DFT results

Compound  Symmetry  System  Method  Work function φ [eV]
Cu2HfSn  Fm-3m  (331) surface  r²SCAN  4.67
Y2Sc4Al3C3  C2/c  (110) slab, outermost layer Sc, subsurface C and Y  r²SCAN  2.85
pyrite copper disulfide  -  (100) slab  r²SCAN  5.31
Sc2Au4ZnGa  R-3m  (10-10) surface, 5.3 Å film  HSE  4.39
LaCo6Si4  P-6m2  (0001) slab, outermost layer LaCo3Si, subsurface Co3Si3  r²SCAN  3.51
ScZr2Au6  C2/m  (100) slab, 6.5 Å film  HSE  3.58
Au2Ga5  -  (001)-cut slab, about 10 Å thick (on the ordered crystal's own axes), with Ag for the outermost Au  HISS  4.33
Ti3In3Al2  -  (10-10)-cut slab, about 13 Å thick (on the ordered crystal's own axes), with Rh for the outermost Al  GGA-PBEsol  4.24